Calculated properties

zirconium palladium antimonide Zr3Pd4Sb4 (space group I-42m, #121), neutral Sb_{i}, relative to the pure elements, supercell of 33 atoms by PBEsol → formation enthalpy 1.72 eV
BGO (Bi4Ge3O12), neutral V_{Ge}, Ge-rich by r2SCAN → formation enthalpy 8.64 eV
half-Heusler NbIrSn, neutral V_{Sn}, Sn-rich by r2SCAN → formation enthalpy 5.31 eV
La2OSeF2 (space group R-3m, #166), neutral V_{F}, Wyckoff position 6c at (0, 0, 0.04), F-rich limit by r2SCAN → formation enthalpy 6.22 eV
Mg4Pt5Al (space group P4/mmm), neutral Pt-on-Mg antisite (site 1 of 2), 40-atom cell, from the pure elements by PBEsol → formation enthalpy 1.46 eV
lanthanum cobalt ruthenium germanide La2Co3RuGe4 (space group P-4m2, #115), neutral V_{Co} (site 2 of 3), relative to the pure elements, supercell of 30 atoms by PBEsol → formation enthalpy 0.78 eV
strontium palladium phosphide SrPdP (space group P6_3/mmc, #194), neutral V_{Sr}, Sr-rich by r2SCAN → formation enthalpy 4.37 eV
rubidium potassium hydride Rb4KH5 (space group R-3m, #166), neutral K_{i}, relative to the pure elements, supercell of 40 atoms by SevenNet-0 (machine-learned potential) → formation enthalpy 0.96 eV
tetragonal La4Ni3O10, neutral V_{O}, O-rich by r2SCAN → formation enthalpy 2.08 eV
Cd2OTe (space group I-42d, #122), neutral V_{O}, relative to the pure elements, supercell of 32 atoms by MACE-MPA-0 (machine-learned potential) → formation enthalpy 3.05 eV
gold indium chromium sulfide AuInCr4S8 (space group F-43m, #216), neutral Au_{Cr}, relative to the pure elements, supercell of 28 atoms by r2SCAN → formation enthalpy 3.69 eV
Zr3HfO8 (space group Pmm2), neutral Hf interstitial, 24-atom cell, from the pure elements by r²SCAN+rVV10 (remark: doubtful: it includes the strain energy of another functional's geometry) → formation enthalpy 3.50 eV